At the r2SCAN+U level, orthorhombic Fe2GdBaO5 (Pmma) shows a mean vibrational wavenumber of the Ba sublattice of 96 cm⁻¹, a mean vibrational wavenumber of the Gd sublattice of 120 cm⁻¹, a mean vibrational wavenumber of the Fe sublattice of 248 cm⁻¹ and a mean vibrational wavenumber of the O sublattice of 372 cm⁻¹.
At the r2SCAN+rVV10 level, the sulvanite-type Cu3VSe4(110)/cubic Y2O3(110) interface shows a minimum interfacial distance of 1.86 Å.
According to r2SCAN+rVV10, the orthorhombic AlInN2(110) [wurtzite (10-10)]/hexagonal TlInS2(0001) interface has an ideal work of separation (W_sep) of 0.46 J m⁻², a minimum interfacial distance of 2.57 Å and an interface dipole (ID) of 0.77 eV.
According to PET-OMAD-S (machine-learned potential), ScNbW4 (F-43m) has a softest optical mode frequency at q = 0 (negative if unstable) of 133.4 cm⁻¹.
According to r2SCAN+rVV10, monoclinic C16H16ClMnN2O3 (P21) has a Cl quadrupolar coupling magnitude of 11.8 MHz and a highest ν_NQR(Cl) of 5.93 MHz.
According to DFT-r2SCAN, orthorhombic GaPt2Sc2 (Immm) has an Im ε_inter at ħω = 3 eV of 11 and an Im ε_inter at ħω = 5 eV of 8.5.
According to r2SCAN+rVV10, a (11-20)-oriented surface of rhombohedral Bi3Sn (R-3m) (outermost layer a half-occupied layer of SnBi, subsurface 2 Bi) has a γ_surf of 0.6 J m⁻².
At the r2SCAN+rVV10 level, Sc5Ge2Sb2 (Cmce) shows a volume of 22 A^3/atom.
According to DFT-r2SCAN, orthorhombic AlGa2Mn3 (Cmmm) has a plasma frequency of 3.54 eV, a Fermi velocity vF (rms) of 4.36 ×10⁵ m/s, a λ × ρ0 of 18.6 ×10⁻¹⁶ Ω m², a ħω_p,min of 2.84 eV, an ωp,max of 4.55 eV and a figure of merit ρλ along the optimal transport axis of 11.6 ×10⁻¹⁶ Ω m².
According to DFT-r2SCAN, monoclinic NiPt2Ti3Si3 (Cc) (remark: doubtful) has an electron effective mass of 1.49 m₀.
At the DFT-PBEsol level, monoclinic CdNa2GeSe2S2 (C2) shows a volume of 22 A^3/atom.
At the DFT-r2SCAN level, hexagonal Ni3Mg2As (P63/mmc) shows an average Bader volume of Mg of 5.6 Å³, an average Bader volume of Ni of 16.5 Å³ and an average Bader volume of As of 19.5 Å³.
According to DFT-PBEsol, CoAuCu4 (Pmmm) has a density of states within about 0.2 eV of the Fermi energy of 0.723 states/eV per atom, a spin polarisation in the vicinity of the Fermi level of -60.43 % and a maximum atom-resolved spin moment of 1.581 μB.
According to DFT-r2SCAN, hexagonal ZnNi3B (P63/mmc) has an EFG tensor eigenvalue Vzz for Ni of -1.03 ×10²¹ V/m², an electric field gradient asymmetry η at the nickel nucleus of 0.17, a Ni quadrupolar coupling magnitude of 4.04 MHz, a highest ν_NQR(Ni) of 2.03 MHz, an EFG tensor eigenvalue Vzz for Zn of -3.00 ×10²¹ V/m² and an electric field gradient asymmetry η at the zinc nucleus of 0.00.
At the DFT-r2SCAN level, monoclinic TaMg2N3 (C2/m) shows a dω_max/dP of 3.3 cm-1/GPa, a Grüneisen parameter of the highest-frequency mode of 0.91, a lowest Grüneisen parameter among modes from 50 cm-1 upward of 0.91 and a modulus of volume elasticity of 199 GPa.
At the DFT-r2SCAN level, tetragonal NbRbO3 (P4mm) shows an E_f of -2.7 eV per atom.